At the r2SCAN level, Ba2Cu5Si4 in #12 shows an imaginary part of the dielectric constant due to interband transitions at 0.5 eV of 34, an imaginary part of the dielectric constant due to interband transitions at 0.75 eV of 23, an imaginary part of the dielectric constant due to interband transitions at 1 eV of 20, an imaginary part of the dielectric constant due to interband transitions at 1.25 eV of 21, an imaginary part of the dielectric constant due to interband transitions at 1.5 eV of 20 and an imaginary part of the dielectric constant due to interband transitions at 2 eV of 17. At the HSE06 level, Gd4UN5 in #87 shows a calculated bandgap of 0.00 eV. At the r2SCAN level, K2BiF5 in #62 shows an energy above the ground-state hull of 0.0 meV per atom, a cohesive energy of the solid of 3.89 eV per atom, a theoretical density of 4.56 g cm⁻³ and an E_form (SOC) of -2.770 eV per atom. According to HSE06, Hf2FePtSb2 in I-42d (-2.4% biaxial strain in the (001) plane) has a lattice strain perpendicular to the (001) planes of 1.905 %. According to r2SCAN, TiV2 in Cmmm has a lowest ω_opt(Γ) (< 0 if imaginary) of 95.27 cm-1. At the r2SCAN level, Zn3GaAlSe6 in R3 shows an occupation n_4p per Se atom of 4.8 and a band center ε_4p − E_VBM of occupied Se states of -2.44 eV. According to CHGNet 0.3.0 (machine-learned potential), NiIn2AlO6 in #146 has a lowest ω_opt(Γ) (< 0 if imaginary) of 120.5 cm-1. According to r2SCAN+rVV10, AgCl2F2 in #127 has an average net Bader charge per Ag atom of 1.23 e, an average net Bader charge per Cl atom of 0.01 e and an average net Bader charge per F atom of -0.63 e. According to LDA, Sr2CaGaN3 in #123 (under +5.4% shear between [110] and [001]) has a strain energy of 5.451 meV per atom and a stress in shear of 1.870 GPa. At the r2SCAN with HSE06 band edges level, Li_Sr in SrCa5S6 in #12 (under the most favorable growth conditions for the defect) shows a midgap formation energy of 0.14 eV. At the PET-MAD-S 1.6+D3(BJ) (machine-learned potential) level, Fr2Se3 in #36 shows a bulk modulus of 11 GPa. According to r2SCAN, Mg2In3Bi in #2 has a Bi-site V_zz of -26.1 ×10²¹ V/m², a η of the EFG at Bi of 0.62, a magnitude of the Bi quadrupole coupling constant of 266 MHz and a frequency of the uppermost Bi NQR line of 43.0 MHz. According to HSE06, cubic TiAl3 (under +1.5% shear between [110] and [001]) has a calculated bandgap of 0.00 eV. Experiment gives unstrained TiAl3 (phase not stated) a band gap of 0 eV (metallic, no gap). According to WC, SrRhIrGe2 in #119 ((110) in-plane biaxial strain of +1.5%) has a D(E) averaged from about 0.2 eV below to about 0.2 eV above E_F of 0.279 states/eV per atom. At the HSE06 level, trirutile ZnTa2O6 shows a calculated E_g (direct) of 4.51 eV, a theoretical density of 8.40 g cm⁻³ and an energy relative to competing phases of 5 meV per atom. Experimentally, ZnTa2O6 (Pbcn) has a band gap of 4.36 eV. At the r2SCAN level, Zr at infinite dilution in ZrTi16Fe15 in #225 (remark: with the Zr on Ti) shows a solution energy E_sol of the solute of 0.66 eV, an E_sol(dopant) at the solubility limit of 0.76 eV, a change in supercell volume induced by a single dopant atom of 6.3 Å^3 and a solute-vacancy binding energy of 0.28 eV. According to r2SCAN+rVV10 with HSE06 band edges, TaMoN(001) on top of CaS(100) (remark: this method failed a lab check: a barrier's change between two metals on one substrate) has a Schottky barrier Φ_n of 0.341 eV and a Schottky barrier Φ_p of 3.05 eV. At the r2SCAN level, Y4PdPt2 in #166 shows an elastic constant C11 of 127 GPa, an elastic constant C12 of 75.4 GPa, an elastic constant C13 of 73.6 GPa, an elastic constant C33 of 123 GPa, an elastic constant C44 of 37.4 GPa and an elastic constant C14 of 6.1 GPa. At the HSE06+SOC level, n-type conduction in ordered Mg0.5Zn0.5Te in #160 shows a highest power factor normalised by the relaxation time at room temperature of 1.6 ×10¹⁰ W/(m K² s), a highest power factor normalised by the relaxation time at 600 K of 4.3 ×10¹⁰ W/(m K² s) and a highest power factor normalised by the relaxation time at 900 K of 13 ×10¹⁰ W/(m K² s). At the r2SCAN+U level, NiGa2CrO6 in #15 shows a magnitude of the Ga quadrupole coupling constant of 15.7 MHz, a frequency of the uppermost Ga NQR line of 8.23 MHz, a Cr-site V_zz of 6.94 ×10²¹ V/m², a η of the EFG at Cr of 0.43, a magnitude of the Cr quadrupole coupling constant of 25.2 MHz and a frequency of the uppermost Cr NQR line of 13.0 MHz. At the r2SCAN level, BaLa2PtO5 in #127 (evaluated at temperature T = 600 K) shows a median heat-carrier MFP of 2.4 nm, a median phonon group velocity (heat-carrying modes) of 2.2 km s⁻¹ and a median lifetime of the phonons responsible for heat conduction of 1.6 ps. At the r2SCAN level, La2Cu3Ga2 in C2/m shows an unscreened Drude plasma frequency ħω_p of 3.28 eV, a lowest principal unscreened plasma frequency of 2.44 eV, a lowest bulk plasmon energy of 12.52 eV, a −Re(ε)/Im(ε) at a wavelength of 633 nm of 0.46, a solar absorptivity of the opaque material of 40 % and a VLT (10 nm film) of 32 %. According to r2SCAN+U, the (110) facet of K6Co2O5 in #136 (outermost layer CoO2, subsurface 4 K, from the bulk band edges) has a surface electron affinity χ of 0.61 eV. According to PET-MAD-S 1.6 (machine-learned potential), TiIrRhCd in F-43m has a bulk modulus of 200 GPa.